Calculated properties

r2SCAN predicts that Ca₄Pd₂N in I4/mmm, #139 has a unit-cell volume of 326.3 Å³, a number of formula units Z of 2 and a volume per atom of 23.31 Å³.

r2SCAN gives Cu₂RuWO₆ in P1̄, #2 a unit-cell volume of 484.4 Å³ and a number of formula units Z of 4.

optB88-vdW predicts that In₂AlAs₃ in I4̄m2, #119 has a unit-cell volume of 326.6 Å³, a number of atoms in the cell of 12 and a volume per atom of 27.22 Å³.

r2SCAN+D3(BJ)-ATM gives Ga₅NPAs₃ in Cm, #8 a unit-cell volume (Z = 2) of 386.2 Å³.

PET-OMat-S (machine-learned potential) gives PtCo₃Ge₂ in P6̄m2, #187 a unit-cell volume (Z = 1) of 77.64 Å³.

PBEsol predicts that Fe₂Co₂Al in R3̄m, #166 has a unit-cell volume (hexagonal axes, 15 atoms) of 168.8 Å³ and a volume per atom of 11.25 Å³.

OFR2 gives Ta₂Si in I4/mcm, #140 a unit-cell volume (12 atoms) of 190.2 Å³.

r2SCAN gives famatinite Ga₀.₇₅Al₀.₂₅As a unit-cell volume of 364.5 Å³ and a number of atoms in the cell of 16.

PBEsol predicts that HfTi₃O₈ in P4̄m2, #115 has a unit-cell volume of 143.6 Å³ and a number of formula units Z of 1.

LDA gives Mg6InAl in Amm2 a unit-cell volume of 332.2 Å³ and a number of atoms in the cell of 16.

r2SCAN gives NdCuAl in P6̄2m, #189 a unit-cell volume (9 atoms) of 183.9 Å³.

r2SCAN-L predicts that Ga₃BP₄ in Amm2, #38 has a unit-cell volume (Z = 2) of 304.0 Å³.

MS0 gives Ga₄P₂BiSb in P4̄m2, #115 a unit-cell volume (Z = 1) of 198.8 Å³ and a volume per atom of 24.85 Å³.

PBEsol gives ordered MoGe₀.₅Si₁.₅ in P4mm, #99 a unit-cell volume of 81.91 Å³ and a number of atoms in the cell of 6.

SevenNet-l3i5 (machine-learned potential) predicts that TiWN₂ in Pmm2, #25 has a unit-cell volume of 41.34 Å³ and a number of atoms in the cell of 4.

r2SCAN gives MgCd₂ZnTe₄ in I4̄, #82 a unit-cell volume of 529.4 Å³ and a number of formula units Z of 2.

r2SCAN predicts that CaLa₅Mg₄ in P4/mmm, #123 has a unit-cell volume (Z = 1) of 334.5 Å³ and a volume per atom of 33.45 Å³.

PET-OMat-S (machine-learned potential) predicts that NbRhCo₄ in F4̄3m, #216 has a unit-cell volume of 298.3 Å³ and a number of formula units Z of 4.

r2SCAN predicts that Sr₂LuInTe₄ in P2/m, #10 has a unit-cell volume of 279.6 Å³ and a number of formula units Z of 1.

PBEsol gives Hf₄Ta₄SiGe₃ in Amm2, #38 a unit-cell volume of 426.5 Å³ and a number of formula units Z of 2.

HSE06 gives Al7NSb6 in I-4m2 a unit-cell volume of 713.4 Å³, a number of atoms in the cell of 28 and a volume per atom of 25.48 Å³.

PBEsol gives Ga2SeS in P2/m (remark: doubtful: it relaxed to a cell whose proportions differ from the given one's by over 8%) a unit-cell volume (8 atoms) of 190.1 Å³ and a volume per atom of 23.76 Å³.

PET-OMat-S (machine-learned potential) predicts that ordered W₀.₄Mo₀.₆ in Fmmm, #69 has a unit-cell volume of 318.8 Å³, a number of atoms in the cell of 20 and a volume per atom of 15.94 Å³.

r2SCAN predicts that AgSb₂ in P3̄m1, #164 has a unit-cell volume (Z = 1) of 77.05 Å³.

r2SCAN+U gives NiVF₄ in P2₁2₁2, #18 a unit-cell volume (12 atoms) of 139.1 Å³ and a volume per atom of 11.59 Å³.

r2SCAN+rVV10 predicts that spinel Sn₂SiN₄ has a unit-cell volume (Z = 8) of 632.8 Å³.

r2SCAN predicts that Cs₂CaSiO₄ in Pmn2₁, #31 has a unit-cell volume (16 atoms) of 319.2 Å³.

PBEsol predicts that TaMnPt₂ in Fmmm, #69 has a unit-cell volume (16 atoms) of 235.1 Å³ and a volume per atom of 14.70 Å³.

r2SCAN+U gives Ra4AcMn3O12 in R-3m a unit-cell volume (hexagonal axes) of 927.6 Å³ and a number of formula units Z of 3.

HISS predicts that Lu₃ScB₈ in P6/mmm, #191 has a unit-cell volume (12 atoms) of 129.9 Å³.

r2SCAN gives AgNaBeF₄ in P6₃, #173 a unit-cell volume of 184.6 Å³ and a number of formula units Z of 2.

r2SCAN predicts that NaCl-type BaO has a unit-cell volume (Z = 4) of 174.1 Å³.